| compound | symmetry | functional | elastic constant C11 [GPa] | elastic constant C12 [GPa] | elastic constant C13 [GPa] | elastic constant C33 [GPa] | elastic constant C44 [GPa] | elastic constant C66 [GPa] |
|---|---|---|---|---|---|---|---|---|
| LaAuZnGa2 | I-4m2 | DFT (r2SCAN) | 154 | 40.6 | 72.2 | 140 | 46.1 | 36.9 |